Calculated properties

* PdZnSb2 [P-3m1, #164]: GGA-PBEsol (remark: without LO-TO splitting) highest optical phonon frequency at Γ 223 1/cm
* InGaZnO4 [P2/m, #10], Al–N complex (Al_{Ga}–N_{O}), long-range-ordered alloy: HSE (remark: Al_Ga–N_O(+5) may not be converged; N_O(+5) may not be converged) pair binding energy (energy cost of separating the pair) for Al_{Ga} (q = 0) + N_{O} (q = +5) → (Al_{Ga}–N_{O}) (q = +5) -0.06 eV